r2SCAN+rVV10 predicts that UK<sub>2</sub>Te<sub>3</sub> (C2/m) has a density of 5.18 g/cm³, an energy above competing phases of -48 meV/atom and a cohesive energy of 3.79 eV/atom. DFT-PBE predicts that TaCoTe<sub>2</sub> (P2<sub>1</sub>/c) has a density of 8.38 g/cm³, an energy above competing phases of 9 meV/atom, a cohesive energy of 4.82 eV/atom and a states at Fermi level of 0.50 per eV per atom. DFT (r2SCAN) gives Ta<sub>3</sub>Sn<sub>2</sub>KO<sub>10</sub> (P4/mmm) a density of 6.95 g/cm³, an energy above competing phases of 148 meV/atom and a cohesive energy of 6.22 eV/atom. DFT (r2SCAN) predicts that CsBe<sub>2</sub>BO<sub>3</sub>F<sub>2</sub> (R32) has a density of 3.36 g/cm³, an energy above competing phases of -27 meV/atom and a cohesive energy of 5.79 eV/atom. DFT (r2SCAN) predicts that CrNiRh (Cmcm) has a density of 9.47 g/cm³, an energy above competing phases of 53 meV/atom, a cohesive energy of 4.57 eV/atom and a states at Fermi level of 1.01 per eV per atom. DFT (r2SCAN) predicts that CoCr<sub>2</sub>B<sub>2</sub> (Immm) has a density of 6.96 g/cm³, an energy above competing phases of 71 meV/atom, a cohesive energy of 5.08 eV/atom and a states at Fermi level of 0.83 per eV per atom. DFT (r2SCAN) gives In<sub>2</sub>PdMg<sub>2</sub> (P4/mmm) a density of 6.24 g/cm³, an energy above competing phases of 34 meV/atom, a cohesive energy of 2.82 eV/atom and a states at Fermi level of 0.29 per eV per atom. DFT (r2SCAN) predicts that Pt<sub>2</sub>SrSb<sub>2</sub> (P4/nmm) has a density of 10.23 g/cm³, an energy above competing phases of 2 meV/atom, a cohesive energy of 4.50 eV/atom and a states at Fermi level of 0.51 per eV per atom.